[HSE06 hybrid DFT] tetragonal SrCrF4 (I4/mcm, no. 140), spins alternating (101) planes: calculated Eg^dir = 4.739 eV, highest spin moment of any atom = 3.715 Bohr magnetons, ΔE vs. ferromagnetic start = -0.37 meV per Cr atom
[r2SCAN meta-GGA] MoRh3Ga2 (P4/mmm): reflectance (λ = 450 nm) = 56 %, reflectance (λ = 550 nm) = 55 %, reflectance (λ = 633 nm) = 60 %, reflectance (λ = 650 nm) = 61 %
[r2SCAN and r2SCAN+rVV10] Ba2Sb2O2Se3 (C2/m) (remark: has imaginary modes): clamped-ion dielectric permittivity ε(∞) = 9.05, refractive index = 3.01, n_max − n_min = 1.413, reflectance in the transparent region below the gap = 0.251, electronic polarizability = 40.2 Å³ per formula unit, highest polar LO phonon frequency = 636 cm-1
[DFT (PBEsol)] tetragonal Fe5Co (P4/mmm, no. 123), Ni dopant on a Co site (NiCo), 1 in 4: substitution energy = 0.33 eV
[HSE06 hybrid DFT] tetragonal Nb3VRh4 (I4/mmm, no. 139) (remark: doubtful: it includes the strain energy of another functional's geometry): enthalpy of formation = -0.52 eV per atom
[r2SCAN meta-GGA] Hf2Co3Ga (P63/mmc): unsigned on-site spin magnetic moment (Co, w/ SOC) = 1.43 Bohr magnetons
[r2SCAN+rVV10] hexagonal Ca3GaAs3 (P63/m, no. 176): mean atomic volume = 27.6 Å3/atom
[rVV10] hexagonal molybdenum(IV) telluride (MoTe2) (P63mc, no. 186), isolated sheet, 2 layers: cleavage energy Ecl = 0.47 J/m2
[r2SCAN+rVV10] AgGa2Te4 (P-42m): reflectance (λ = 450 nm) = 30 %, reflectance (λ = 550 nm) = 24 %, reflectance (λ = 633 nm) = 22 %, reflectance (λ = 650 nm) = 22 %
[r2SCAN shifted to the HSE06 gap] orthorhombic Ba2PbSi2O6(SO4) (Pnma, no. 62): a-axis refractive index at 589 nm = 1.76, n (E ∥ b, λ = 589 nm) = 1.76, refractive index for 589 nm light polarised parallel to the c-axis = 1.74
[DFT (PBEsol)] monoclinic P2WO6 (C2/m, no. 12): mean atomic volume = 14.1 Å3/atom
[r2SCAN meta-GGA] Sc6Mg5Ga (Cmmm): second-order elastic constant C44 = 63.5 GPa, second-order elastic constant C55 = 62.5 GPa, second-order elastic constant C66 = 13.2 GPa